Calculated properties

cubic ScHfNi2 in Fm-3m | r²SCAN | conventional cell volume (Z = 4): 250.7 Å³ | volume per atom: 15.67 Å³